First-principles data

amorphous Al89Si11 oxynitride with 45% N by r2SCAN+rVV10 (remark: a learned potential made the glass) => density 3.126 g/cm³, modulus of elasticity 198.931 GPa, average cation coordination number 4.218, mean bond distance 1.830 Å, formation energy relative to the pure elements -2.295 eV/atom
Cs3RbNa2Sb2 (P3m1) by SG4 => lowest q = 0 optical phonon frequency ν_opt (minus sign if imaginary) 34.90 cm⁻¹
Mg3Zn2Ga9 (#71) by r²SCAN => C44 2.2 GPa, C55 8.4 GPa, C66 0.5 GPa
IrGa3 (#136), holes by r2SCAN + SOC (remark: The undoped crystal's own electrons and holes change the coefficient by 10 μV/K or more up to 10²⁰ per cm³ at 300 K, up to 10²⁰ at 600 K and up to 10²¹ at 900 K, and the second set's often at heavier doping and lower temperature too. Those values, of which some even have their sign reversed, hang on the gap, and on giving electrons and holes the same relaxation time. HSE06 gives these bands no gap) => thermoelectric power at 600 K and a carrier density of 1e+18 cm⁻³ 11 uV/K, thermoelectric power at 600 K and a carrier density of 1e+19 cm⁻³ 26 uV/K, thermoelectric power at 600 K and a carrier density of 1e+20 cm⁻³ 136 uV/K, thermoelectric power at 600 K and a carrier density of 1e+21 cm⁻³ 130 uV/K
Ni3Sn4 (#164) by BEEF-vdW (remark: doubtful: the average over energy may be far from the value at the Fermi level itself, and can even change the other way) => DOS near E_F (about ±0.2 eV) 0.486 states/eV per atom
Cd3SnTe4 (I-42m) by r²SCAN => volume per atom 37.9 Å³ per atom
Mg2GaSbN4 (#31), V_Ga, equilibrated with the crystal's decomposition phases by r2SCAN with HSE06 band edges (remark: further charges may be stable) => formation energy in the +1 charge state with the Fermi level at the valence band maximum 3.37 eV, formation energy in the 0 charge state with the Fermi level at the valence band maximum 5.43 eV, formation energy in the -1 charge state with the Fermi level at the valence band maximum 7.11 eV, formation energy in the -2 charge state with the Fermi level at the valence band maximum 9.99 eV, formation energy in the -3 charge state with the Fermi level at the valence band maximum 12.57 eV
SrAlB3O6F2 (#14) by r²SCAN => electric field gradient V_zz at Sr -5.35 ×10²¹ V/m², asymmetry parameter η of the Sr EFG tensor 0.93, Sr NQCC (absolute value) 39.5 MHz, Sr NQR frequency ν_NQR (highest line) 6.09 MHz, electric field gradient V_zz at Al -1.03 ×10²¹ V/m², asymmetry parameter η of the Al EFG tensor 0.39
TlBeScS3 (#63) by r²SCAN => effective electron mass in the a direction 0.72 m_0, effective electron mass in the c direction 1.3 m_0, electron effective mass along [010] 27 m_0
SrTcH9 (P63/mmc) by r²SCAN => Tc NQCC (absolute value) 6.33 MHz, Tc NQR frequency ν_NQR (highest line) 1.06 MHz
Ag2ZnSnTe2S2 (Fmm2) by r2SCAN + SOC (remark: The undoped crystal's own electrons and holes change the coefficient by 10 μV/K or more up to 10²⁰ per cm³ at 300 K, up to 10²⁰ at 600 K and up to 10²⁰ at 900 K, and the second set's often at heavier doping and lower temperature too. Those values hang on the overlap, and on giving electrons and holes the same relaxation time. r2SCAN can close a real gap. HSE06 gives these bands a gap of 0.24 eV) => intrinsic c-axis thermopower at room temperature -84 uV/K, intrinsic c-axis thermopower at 600 K -116 uV/K, intrinsic c-axis thermopower at 900 K -113 uV/K
WSeS (P-3m1), (0001) surface, ending in S over W, from the bulk band edges by HSE => surface EA 4.20 eV